DFT results

hybrid DFT (HSE06) predicts that ScZrRuCo (space group P4mm) has a cell volume V (4 atoms) of 64.58 Å³.

DFT (PBEsol) gives CaCrO$_{2}$ (space group P4/mmm) (remark: not the ground state) a cell volume V (4 atoms) of 46.55 Å³.

r²SCAN+rVV10 predicts that Zn$_{3}$HfPN$_{5}$ (space group Cmc2$_{1}$) has a unit cell volume (120 atoms) of 1322 Å³ and a volume per atom of 11.02 Å³.

SevenNet-0 (machine-learned potential) gives KCo$_{2}$SbAs (space group I4mm) a conventional cell volume (10 atoms) of 216.6 Å³.

SevenNet-0 (machine-learned potential) gives ZrNiPdSi$_{2}$ (space group I$\bar{4}$m2) a unit cell volume (Z = 2) of 149.6 Å³ and a volume per atom of 14.96 Å³.

DFT (PBEsol) predicts that LiCaN (space group Pnma) has a cell volume V (Z = 4) of 167.0 Å³.

DFT (r2SCAN) gives ordered Sr$_{0.5}$Ca$_{0.5}$ClF (space group P4/nmm) a unit-cell volume of 221.4 Å³, a number of atoms in the cell of 12 and a volume per atom of 18.45 Å³.

DFT (r2SCAN) predicts that BaScGeF (space group P4/nmm) has a conventional cell volume of 202.4 Å³ and a number of formula units Z of 2.

PET-OMat-S (machine-learned potential) gives double perovskite Ba$_{2}$ScNbO$_{6}$ (space group Fm$\bar{3}$m) a conventional cell volume of 578.7 Å³ and a number of formula units Z of 4.

DFT (PBE) gives Be$_{4}$MnZn (space group F$\bar{4}$3m) a unit cell volume of 228.4 Å³, a number of atoms in the cell of 24 and a volume per atom of 9.517 Å³.

MS0 gives TaWNb$_{2}$P$_{4}$ (space group Fmm2) a unit cell volume of 492.0 Å³ and a number of formula units Z of 4.

DFT (r2SCAN) gives SrZn$_{2}$P$_{2}$ (space group I4/mmm) a unit cell volume of 200.3 Å³ and a number of formula units Z of 2.

DFT (r2SCAN) predicts that CdBe4S2Se3 (space group Imm2) has a cell volume (Z = 2) of 359.3 Å³.

r²SCAN+rVV10 gives TaSeS (space group R3m) a volume of the unit cell (hexagonal axes) of 189.3 Å³ and a number of formula units Z of 3.

PET-MAD-S 1.6 (machine-learned potential) predicts that CaCAs$_{2}$ (space group R$\bar{3}$m) has a cell volume V (hexagonal axes, 12 atoms) of 351.7 Å³.

MACE-MPA-0 (machine-learned potential) gives LiY$_{3}$S$_{3}$Se$_{2}$ (space group P$\bar{6}$2m) a volume of the unit cell (9 atoms) of 322.2 Å³.